Calculated properties

β-PbAlO(BO₃); r2SCAN; electron density of states mass: 0.71 m_e; effective density of conduction states at 300 K: 1.5e+19 per cm³; distance to the next conduction band: 0.44 eV; hole mass: 1.3 m_e; hole density of states mass: 1.4 m_e; effective density of valence states at 300 K: 4.2e+19 per cm³
La₃RuBi (Pnma); r2SCAN+rVV10; plasma frequency: 1.48 eV; rms Fermi velocity: 2.17 ×10⁵ m/s; resistivity times mean free path: 52.4 ×10⁻¹⁶ Ω m²; lowest plasma frequency: 0.91 eV; highest plasma frequency: 1.77 eV; resistivity times mean free path along best axis: 38.7 ×10⁻¹⁶ Ω m²
Ti₃Sn (Pm3̄m), (001) plane strained biaxially by +1.6%, remaining dimensions unchanged; PBEsol (remark: doubtful: the average over energy may be far from the value at the Fermi level itself, and can even change the other way); density of states within about 0.2 eV of the Fermi level: 1.483 states/eV per atom
CsBa₂SnS₄Cl (I4/mcm); r2SCAN+rVV10 and r2SCAN; electron Frohlich coupling: 2.47; electron polaron binding: 69 meV; electron polaron mass: 1.1 m_e; hole Frohlich coupling: 3.90; hole polaron binding: 111 meV; mean longitudinal polar phonon: 27 meV
Li₂Ag₂MgF₆ (C2/m); r2SCAN shifted to the HSE06 gap; refractive index at long wavelengths: 1.56; electronic permittivity: 2.43; refractive index at 589 nm: 1.57; birefringence at long wavelengths: 0.016; birefringence at 589 nm: 0.018; Abbe number: 52
Cs₃CeSc₂S₆ (C2/m); HSE06; calculated band gap: 2.51 eV
gadolinium oxyselenide (P3̄m1); r2SCAN; mean Bader charge (Gd): 2.05 e; mean Bader charge (O): -1.39 e; mean Bader charge (Se): -1.32 e
Ta₂Ni₂GeSi (Pmc2₁); optB88-vdW; density of states within about 0.4 eV of the Fermi level: 0.564 states/eV per atom
La₄Zn₂O (Fd3̄m); r2SCAN; net magnetic moment: 0.00 μB/atom
Cu₆TaVSe₈ (P4̄m2); r2SCAN; energy above hull: 0.0 meV/atom; cohesive energy: 4.10 eV/atom; density: 5.82 g/cm³; formation energy with spin-orbit coupling: -0.586 eV/atom
Ca6MgPd2 (Immm); r2SCAN; density: 2.88 g/cm³; energy above competing phases: 19 meV/atom; cohesive energy: 2.88 eV/atom; states at Fermi level: 0.67 per eV per atom
Cs₂CrBr₆ (Fm3̄m); r2SCAN+U+rVV10; mean Bader basin volume (Cs): 35.5 Å³; mean Bader basin volume (Cr): 10.0 Å³; mean Bader basin volume (Br): 35.4 Å³
F-43m CdTe(110) on I-42d CuInSe2(110); r2SCAN+rVV10 with HSE06 band edges; valence offset (film less substrate): -0.303 eV; conduction offset (film less substrate): 0.247 eV
Sc2Rh5SnB2 (P4/mbm); r2SCAN; states at the Fermi level: 0.20 per eV per atom
MgAg2TiS4 (I-4); BEEF-vdW (remark: doubtful: it includes the strain energy of another functional's geometry); formation energy: -0.91 eV/atom
Au3InSb (Cmcm), 121Sb Mössbauer spectrum; r2SCAN; isomer shift against InSb (Sb): -0.84 mm/s; quadrupole coupling (Sb): -5.24 mm/s; field gradient Vzz (Sb): 12.0 ×10²¹ V/m²; field gradient's asymmetry (Sb): 0.82
HfZrO4 (Pc), La on Hf's site next to Si on Hf's site, an ordered alloy; PBE0 (remark: La_Hf–Si_Hf(-1) can rearrange into a lower defect); transition level above valence band (0/-1): 1.52 eV
CuCr₃O₈ (C2/m), for T = 300 K; r2SCAN+U; lattice thermal conductivity: 3.7 W/(m K); isotopically pure lattice thermal conductivity: 3.7 W/(m K); lattice thermal conductivity in 100 nm grains: 3.0 W/(m K); lattice thermal diffusivity: 1.4 mm²/s; isochoric heat capacity: 2.58 MJ/(m³ K); heat capacity weighted anharmonic linewidth percent of frequency: 2.7
Rb2ZnU3S8 (R3m); r2SCAN+rVV10; site moments (U): 1.89 μB
Y3GaN (Pm-3m), +1.6% uniaxial strain along [001]; r2SCAN+SOC; density of states within about 0.2 eV of the Fermi level: 0.374 states/eV per atom; energy relative to the unstrained cell: 3.036 meV/atom; uniaxial stress, positive in tension: 2.805 GPa
Sr7CaPt2O12 (R32), at 600 K; r2SCAN; lattice thermal conductivity: 2.2 W/(m K); isotopically pure lattice thermal conductivity: 2.2 W/(m K); lattice thermal conductivity in 100 nm grains: 1.9 W/(m K); lattice thermal diffusivity: 0.81 mm²/s; isochoric heat capacity: 2.70 MJ/(m³ K); heat capacity weighted anharmonic linewidth percent of frequency: 3.9
Mg₃Cu₂Sn (P4/mmm); HSE06; density of states within about 0.2 eV of the Fermi level: 0.307 states/eV per atom
C₅H₆N₂OS (P2₁/c); r2SCAN+rVV10; elastic constant (C44): 8.3 GPa; elastic constant (C55): 18.6 GPa; elastic constant (C66): 5.2 GPa; elastic constant (C15): 7.1 GPa; elastic constant (C25): 4.9 GPa; elastic constant (C35): 15.9 GPa
K₂H₇P₃O₉ (P1̄), electrons; HSE06+SOC; Seebeck coefficient at 600 K (doping 1e+18 per cm³): -716 μV/K; Seebeck coefficient at 600 K (doping 1e+19 per cm³): -518 μV/K; Seebeck coefficient at 600 K (doping 1e+20 per cm³): -318 μV/K; Seebeck coefficient at 600 K (doping 1e+21 per cm³): -113 μV/K
Ti₂Rh (I4/mmm), neutral rhodium vacancy defect, under rhodium-rich conditions; r2SCAN; formation energy: 2.86 eV
La2YPt3Ge4 (P-4m2); r2SCAN; plasma frequency: 3.38 eV; rms Fermi velocity: 5.03 ×10⁵ m/s; resistivity times mean free path: 23.6 ×10⁻¹⁶ Ω m²; lowest plasma frequency: 1.52 eV; highest plasma frequency: 3.99 eV; resistivity times mean free path along best axis: 17.3 ×10⁻¹⁶ Ω m²
SrZrSi2O7 (C2); r2SCAN (remark: signs depend on the cell's orientation); Pockels coefficient (r41): 2.76 pm/V; Pockels coefficient (r43): -1.95 pm/V; Pockels coefficient (r32): -1.62 pm/V; Pockels coefficient (r22): 1.28 pm/V; Pockels coefficient (r52): 1.05 pm/V; Pockels coefficient (r63): 0.87 pm/V
cubic double perovskite Ba₂LuBiO₆; PBEsol; calculated smallest direct gap: 1.835 eV
K₂SrHfH₈ (I4̄); r2SCAN shifted to the HSE06 gap; refractive index at long wavelengths: 1.82; electronic permittivity: 3.32; refractive index at 589 nm: 1.88; birefringence at long wavelengths: 0.011; birefringence at 589 nm: 0.006; Abbe number: 20
K₄LaPu₃O₁₂ (I4/mmm); r2SCAN; electron mass (in the ab plane): 4.4 m_e
HfNi7 (P-6m2); r2SCAN; formation energy: -0.14 eV/atom
Cu₃TaSe₃S (R3m); r2SCAN; vibrational free energy (50 K): 30 meV/atom; vibrational free energy (100 K): 25 meV/atom; vibrational free energy (200 K): 5 meV/atom; vibrational free energy (298 K): -27 meV/atom; vibrational free energy (600 K): -166 meV/atom; vibrational free energy (1000 K): -411 meV/atom